Q: What does LDA give for In (indium) (space group Pm-3m, No. 221)?
A: The unit-cell volume (1 atom) is 26.47 Å³ and the volume per atom is 26.47 Å³.